EAM (force field) predicts that Ni2Cu3Ag (space group Amm2) has a conventional cell volume of 152.2 Å³ and a number of formula units Z of 2.
r2SCAN+rVV10 predicts that MgPd2Sb (space group Fm-3m) has a conventional cell volume of 269.9 Å³ and a number of formula units Z of 4.
r2SCAN+rVV10 predicts that InGaGe2Te (space group R3m) has a conventional cell volume (hexagonal axes, Z = 3) of 388.1 Å³ and a volume per atom of 25.87 Å³.
r2SCAN gives ErMgGa3 (space group I-4m2) a conventional cell volume (10 atoms) of 193.2 Å³ and a volume per atom of 19.32 Å³.